[DFT-LDA] Zr₃VO (Cmcm, No. 63), without spin polarization (remark: doubtful: it includes the strain energy of another functional's geometry): energy relative to the ferromagnetic start = -72.51 meV per V atom